Calculated properties

MgCu₃Ga₂ in P6₃/mmc, No. 194, (101̄0) face, slab thickness = 10.8 Å / WC (remark: doubtful: it includes the strain energy of another functional's geometry) / surface energy σ 1.54 J m⁻²
BiIrTe₆ in R3̄, No. 148, (415̄0) face / r2SCAN meta-GGA / surface energy σ 0.32 J m⁻²
BaYF₅ in C2/c, No. 15, (010) face, terminated by 2 F over Ba / r2SCAN meta-GGA / surface energy σ 0.45 J m⁻²
Y₄Se₇ in P4̄b2, No. 117, (110) face / r2SCAN+rVV10 / surface energy σ 0.70 J m⁻²